Computed values

With r2SCAN+U, we obtain for MoVScO7 (P-1) a unit cell volume (Z = 2) of 309.2 Å³ and a volume per atom of 15.46 Å³.
Calculations on Ti2Sm2O5S2 (I4/mmm) with MACE-MPA-0 (machine-learned potential) yield a unit-cell volume of 343.4 Å³, a number of formula units Z of 2 and a volume per atom of 15.61 Å³.
Calculations on In2TaNbO6 (R3) with HSE06 yield a unit-cell volume (hexagonal axes, 30 atoms) of 568.8 Å³ and a volume per atom of 18.96 Å³.
With SOGGA11, we obtain for Ga2Cu2ZrY (P-6m2) a cell volume V (Z = 1) of 114.9 Å³ and a volume per atom of 19.15 Å³.
With PBE, we obtain for GeSi3C4 (Pmn2_1) a unit cell volume of 174.6 Å³ and a number of formula units Z of 2.
With LDA, we obtain for Ge2NBr (Pmn2_1) a cell volume of 143.5 Å³ and a number of atoms in the cell of 8.
Calculations on CoBa2O4 (C2/m) with r2SCAN+U yield a conventional cell volume (28 atoms) of 478.8 Å³.
Calculations on BiAl2Te2 (P-3m1) with r2SCAN+D4 yield a unit cell volume of 335.1 Å³ and a number of formula units Z of 2.
Calculations on TiZrGe2 (Amm2) with rev-vdW-DF2 yield a cell volume V (8 atoms) of 144.0 Å³.
With r2SCAN, we obtain for BiLi11O8 (C2/c) a volume of the conventional unit cell (Z = 4) of 721.6 Å³.
With r2SCAN, we obtain for Pd4SiGe3 (I4mm) a unit cell volume (16 atoms) of 245.8 Å³.
With PET-MAD-S 1.6 (machine-learned potential), we obtain for TcN (P6_3/mmc) a volume of the conventional unit cell of 38.53 Å³ and a number of atoms in the cell of 4.
With HSE06+D3(BJ), we obtain for C4H9NO4Se (Pc) (remark: doubtful: the cell isn't fully relaxed) a unit cell volume of 372.5 Å³, a number of atoms in the cell of 38 and a volume per atom of 9.803 Å³.
Calculations on PbO (Fm-3m) with r2SCAN yield a unit cell volume of 141.8 Å³ and a number of formula units Z of 4.
Calculations on Sr2SbBr (R-3m) with r2SCAN yield a unit cell volume (hexagonal axes) of 444.0 Å³ and a number of formula units Z of 3.
With PBEsol, we obtain for Cu3Mg3As4 (P-43m) a unit cell volume of 196.3 Å³ and a number of formula units Z of 1.
Calculations on IrLuH3 (Pm-3m) with PBE yield a unit-cell volume of 48.45 Å³, a number of formula units Z of 1 and a volume per atom of 9.690 Å³.
With r2SCAN, we obtain for Sc3As2Se (Immm) a conventional cell volume (12 atoms) of 245.6 Å³.
With r2SCAN, we obtain for In3Pt2La3 (P-62m) a unit-cell volume of 211.8 Å³ and a number of formula units Z of 1.
With PBEsol, we obtain for SnMnCo2 (Fm-3m) a unit cell volume of 205.4 Å³, a number of formula units Z of 4 and a volume per atom of 12.84 Å³.
Calculations on CaRuGa2 (Cmcm) with r2SCAN yield a volume of the unit cell (16 atoms) of 305.4 Å³ and a volume per atom of 19.09 Å³.
With r2SCAN+rVV10, we obtain for KAsBr4 (C2/c) a conventional cell volume of 771.6 Å³ and a number of formula units Z of 4.
Calculations on NbSeSBr2 (C2/m) with MACE-MPA-0+D3(BJ) (machine-learned potential) yield a unit cell volume (Z = 4) of 480.7 Å³.
Calculations on In3N2P (I-4m2) with PBEsol yield a cell volume (12 atoms) of 220.5 Å³.
With HISS+SOC, we obtain for Sc3RhZn2 (P4/mmm) a unit-cell volume (Z = 1) of 107.6 Å³.
Calculations on LiZrHf2N (P4/mmm) with LDA yield a conventional cell volume (Z = 1) of 83.29 Å³.
With r2SCAN, we obtain for MgCs2Ge (Cmcm) a cell volume (Z = 4) of 685.1 Å³.
Calculations on Pt3LaP (P4mm) with OFR2 yield a volume of the conventional unit cell of 90.28 Å³, a number of formula units Z of 1 and a volume per atom of 18.06 Å³.
With HSE06, we obtain for SnGa16Cd15O16N16 (P1) a unit cell volume (64 atoms) of 865.3 Å³.
Calculations on La6CS5 (C2/m) with r2SCAN yield a conventional cell volume (24 atoms) of 599.0 Å³ and a volume per atom of 24.96 Å³.
With r2SCAN+D3(BJ), we obtain for Hf2S3Se (Cm) a cell volume V of 353.0 Å³ and a number of formula units Z of 2.
With PBEsol, we obtain for SnCe (Pm-3m) a unit cell volume of 54.54 Å³, a number of formula units Z of 1 and a volume per atom of 27.27 Å³.